1. Ti2PtAu (P4/mmm): MACE-MPA-0 (machine-learned potential) conventional cell volume 64.96 Å³, number of formula units Z 1